Crystal, Space group, Case, Method, Static dielectric constant
K₂P₃, Fmmm, -, r²SCAN and r²SCAN+rVV10, 7.3
Ca₃AsBr₃, Pm-3m, -, r²SCAN and r²SCAN+rVV10, 9.6
HfSi5C6, R3, -1.5% biaxial strain in the (0001) plane, PBEsol, 13.8
indium(III) oxide, C2/m, -, r²SCAN, 15.5